DFT results

1. titanium digermanide (111) (Fddd)/lanthanum fluorosulfide (001) (P4/nmm): r²SCAN+rVV10 with HSE06 band edges (remark: this method failed a lab check: a barrier's change between two metals on one substrate) electron barrier 0.00 eV, hole barrier 2.36 eV
2. Ag4Au5Mn (space group P2/m): DFT-PBEsol (remark: not the ground state) bulk modulus 143 GPa
3. zinc-blende BePo (space group F-43m): DFT (r2SCAN) (remark: signs depend on the cell's orientation) ions' part of the Pockels coefficient (r41) 1.16 pm/V
4. orthorhombic YPd₄Ge (space group Pmma, #51): DFT (r2SCAN) interband ε2 (3 eV) 14, interband ε2 (5 eV) 5.9
5. rhombohedral MgSc₂SnO₆ (space group R3, #146): DFT (r2SCAN) hole mass (in the ab plane) 4.5 m_e, hole mass (along c) 4.9 m_e
6. triclinic CaCr₄(PO₄)₄ (space group P1, #1): r²SCAN+U elastic constant (C11) 131 GPa, elastic constant (C12) 28.0 GPa, elastic constant (C13) 47.4 GPa, elastic constant (C22) 202 GPa, elastic constant (C23) 42.3 GPa, elastic constant (C33) 183 GPa
7. monoclinic SrEu(CN₂)Cl₂ (space group Cm, #8): r²SCAN shifted to the HSE06 gap refractive index at long wavelengths 1.79, electronic permittivity 3.20, refractive index at 589 nm 1.83, birefringence at long wavelengths 0.218, birefringence at 589 nm 0.236, Abbe number 22
8. rhombohedral Ba₄HfO₆ (space group R-3c, #167): DFT (r2SCAN) percent change of axes for 1 percent of volume (a) 0.38, percent change of axes for 1 percent of volume (c) 0.25
9. rhombohedral Ca₃Rh₂ (space group R-3, #148): DFT (r2SCAN) plasma frequency 1.93 eV, rms Fermi velocity 2.58 ×10⁵ m/s, resistivity times mean free path 36.6 ×10⁻¹⁶ Ω m², lowest plasma frequency 1.83 eV, highest plasma frequency 2.12 eV, resistivity times mean free path along best axis 30.2 ×10⁻¹⁶ Ω m²
10. orthorhombic potassium copper phosphate (space group Pbca, #61): r²SCAN+U net moment 0.0 μB per atom
11. orthorhombic SrSc₂S₄ (space group Pnma, #62): DFT (r2SCAN) energy of formation -2.3 eV per atom
12. monoclinic VFePt₃ (space group C2/c, #15): DFT (r2SCAN) field gradient Vzz (V) -1.58 ×10²¹ V/m², field gradient's asymmetry (V) 0.22, quadrupole coupling size (V) 1.99 MHz, highest NQR line (V) 0.424 MHz, field gradient Vzz (Fe) 0.80 ×10²¹ V/m²
13. tetragonal Ca₂Pd₄ZnSi₃ (space group P-4m2, #115): DFT (r2SCAN) unscreened plasma energy of free electrons 5.04 eV, least unscreened plasma energy over polarisations 4.21 eV, lowest plasmon 13.67 eV, plasmonic quality −ε1/ε2 at 633 nm 0.95, sunlight absorbed by an opaque piece 31 %, daylight through a 10 nm film 41 %
14. tetragonal Ca₂Ag₅Ga₂ (space group P4/mmm, #123): DFT (r2SCAN) absorption of a small sphere in water (400 to 700 nm) 26 μm²/μm³, absorption of a small sphere in water (700 to 1350 nm) 3.9 μm²/μm³
15. cubic Cs₂KCuF₆ (space group Fm-3m, #225): r²SCAN shifted to the HSE06 gap onset of direct absorption at 10 per μm 4.35 eV, direct absorption at 589 nm 0.00 per μm, efficiency of an ideal solar cell 0.5 μm thick by direct absorption 0.0 %
16. rhombohedral Cs₆PbF₈ (space group R-3, #148): DFT (r2SCAN) field gradient Vzz (Cs) 3.94 ×10²¹ V/m², field gradient's asymmetry (Cs) 0.86, quadrupole coupling size (Cs) 0.327 MHz, highest NQR line (Cs) 0.064 MHz, field gradient Vzz (Pb) 0.24 ×10²¹ V/m², field gradient's asymmetry (Pb) 0.00